| Compound | Space group | Method | Hole effective mass in the Fröhlich model [mₑ] | Electron Fröhlich mass [mₑ] |
|---|---|---|---|---|
| MgO | Fm-3m | r2SCAN | 1.9 | 0.37 |
| Te2SO7 | Pmn2_1 | r2SCAN | 2.3 | 1.6 |
| 1:2 ordered perovskite barium magnesium niobate | - | r2SCAN | 1.9 | 0.93 |
| ordered ZnTe0.75Se0.25 | P-43m | r2SCAN | 0.52 | 0.13 |